formula & symmetry & method & result \\
\hline
FeCo & Fd-3m & r2SCAN & rms displacement along one axis at 298 K (Fe) 0.060 Å; rms displacement along one axis at 298 K (Co) 0.061 Å \\
intermetallic CaPdIn2 & No. 63 & r2SCAN & rms displacement along one axis at 298 K (Ca) 0.111 Å; rms displacement along one axis at 298 K (Pd) 0.097 Å; rms displacement along one axis at 298 K (In) 0.098 Å \\